Calculated properties

1. TiTa<sub>2</sub>Mo in P4/mmm, tetragonal: HSE06 (remark: doubtful: it includes the strain energy of another functional's geometry) formation energy -0.06 eV per atom
2. TlCuBr<sub>5</sub> in C2/c, monoclinic: r2SCAN+rVV10 shifted to the HSE06 gap refractive index at 589 nm (along c) 1.53, refractive index at 589 nm (perpendicular to the bc plane) 2.60, refractive index at 589 nm (along b) 2.74
3. Y<sub>2</sub>PdGa<sub>2</sub> in P4/mbm, tetragonal: r2SCAN reflectance (450 nm) 36 %, reflectance (550 nm) 56 %, reflectance (633 nm) 54 %, reflectance (650 nm) 54 %
4. CaFe<sub>3</sub>O<sub>5</sub> in Cmcm, orthorhombic: r2SCAN+U (remark: without LO-TO splitting) highest zone-center phonon frequency 698 cm⁻¹
5. beta-lithium metatitanate, conduction electrons: HSE06 + spin-orbit coupling highest power factor over relaxation time (300 K) 14 ×10¹⁰ W/(m K² s), highest power factor over relaxation time (900 K) 29 ×10¹⁰ W/(m K² s)
6. KIn<sub>2</sub>GaBr<sub>4</sub> in P2/m, monoclinic: r2SCAN+rVV10 shifted to the HSE06 gap calculated onset above band gap 0.10 eV, onset of direct absorption at 10 per μm 3.18 eV, direct absorption at 589 nm 0.00 per μm, efficiency of an ideal solar cell 0.5 μm thick by direct absorption 17.0 %
7. YRuPd<sub>2</sub>B in P4/mmm, tetragonal: r2SCAN absorption of a small sphere in water (400 to 700 nm) 13 μm²/μm³, absorption of a small sphere in water (700 to 1350 nm) 3.9 μm²/μm³
8. spinel zinc gallate, Va<sub>Zn</sub> center, at the allowed chemical potentials that minimize its formation energy: r2SCAN with HSE06 band edges formation energy with Fermi level at valence band top (charge +4) 1.09 eV, formation energy with Fermi level at valence band top (charge +3) 1.62 eV, formation energy with Fermi level at valence band top (charge +2) 2.24 eV, formation energy with Fermi level at valence band top (charge -1) 5.99 eV, formation energy with Fermi level at valence band top (charge -2) 7.94 eV
9. ZnGa<sub>2</sub>SnAs<sub>4</sub> in I-42m, tetragonal: HSE06 mean electron effective mass 0.05 electron masses
10. TiGeMoO<sub>6</sub> in P-31c, trigonal: r2SCAN+U mean phonon frequency (Ti) 293 cm-1, mean phonon frequency (Ge) 267 cm-1, mean phonon frequency (Mo) 232 cm-1, mean phonon frequency (O) 458 cm-1
11. Mg<sub>3</sub>Rh<sub>3</sub>Zn<sub>2</sub>B in P-62m, hexagonal: r2SCAN electrons per atom (filled shells, Rh 4d) 8.6, band centre from the Fermi level (filled shells, Rh 4d) -2.70 eV, electrons per atom (filled shells, Zn 3d) 10, band centre from the Fermi level (filled shells, Zn 3d) -7.75 eV, electrons per atom (filled shells, B 2p) 2.6, band centre from the Fermi level (filled shells, B 2p) -4.27 eV
12. Hf<sub>6</sub>RhTe<sub>2</sub> in P-62m, hexagonal: r2SCAN interband ε2 (0.5 eV) 32, interband ε2 (0.75 eV) 46, interband ε2 (1 eV) 29, interband ε2 (1.25 eV) 28, interband ε2 (1.5 eV) 37, interband ε2 (2 eV) 20
13. WMoCo2 in P4/mmm: HSE06 calculated band gap 0.00 eV
14. a-ZrO<sub>2</sub>/NbNi interface: r2SCAN with HSE06 band edges (remark: a learned potential made the glass; doubtful) hole barrier 3.90 eV
15. YSc<sub>3</sub>O<sub>6</sub> in Ia-3, cubic, Va<sub>Sc</sub> center: r2SCAN with HSE06 band edges emission width at 300 K (electron capture at charge -2) 0.68 eV
16. BaZnPF in P4/nmm, tetragonal, p-type conduction: HSE06 + spin-orbit coupling Seebeck coefficient at 900 K (doping 1e+18 per cm³) 687 μV/K, Seebeck coefficient at 900 K (doping 1e+19 per cm³) 498 μV/K, Seebeck coefficient at 900 K (doping 1e+20 per cm³) 300 μV/K, Seebeck coefficient at 900 K (doping 1e+21 per cm³) 104 μV/K
17. Cu2ZnHfS4 in I-42m: r2SCAN powder d 18.0 pm/V, largest d with pump and harmonic polarised alike 24.6 pm/V, Miller ratio 0.066 pm/V
18. C1 Mn2 in C2/m, parallel spins: AM05 net magnetic moment 1.11 μB per atom
19. Sr<sub>3</sub>Ga<sub>4</sub> in Immm, orthorhombic, (010) slab, 4.7-Å-thick slab: r2SCAN surface energy 0.72 J/m²
20. Bi<sub>8</sub>Se<sub>3</sub> in R-3m, rhombohedral, Bi/Se site exchange, charge: 0: r2SCAN+rVV10 energy to exchange two nearby atoms 0.35 eV
21. B33 HfPt: PET-OMAD-S (machine-learned potential) shear modulus (Hill average) 62.37 GPa, Young's modulus (Hill average) 167.8 GPa, Poisson's ratio (Hill average) 0.346, longitudinal speed of sound in a polycrystal 3.946 km/s, transverse speed of sound in a polycrystal 1.917 km/s, elastic Debye temperature 243.5 K
22. K<sub>3</sub>AuSe<sub>2</sub> in R-3c, rhombohedral, at a temperature of 300 K: r2SCAN+rVV10 lattice thermal conductivity 1.3 W/(m K), isotopically pure lattice thermal conductivity 1.3 W/(m K), lattice thermal conductivity in 100 nm grains 0.92 W/(m K), lattice thermal diffusivity 1.1 mm²/s, isochoric heat capacity 1.19 MJ/(m³ K), heat capacity weighted anharmonic linewidth percent of frequency 3.4
23. NiPd<sub>5</sub>Cu<sub>4</sub> in P4/mmm, tetragonal: r2SCAN mean Bader charge (Ni) 0.35 e, mean Bader charge (Pd) -0.27 e, mean Bader charge (Cu) 0.25 e
24. KLaZrSnO<sub>6</sub> in I-4, tetragonal, (110) in-plane biaxial strain of -1%: PBEsol (remark: doubtful) hole mass (harmonic mean over directions) 1.662 m_e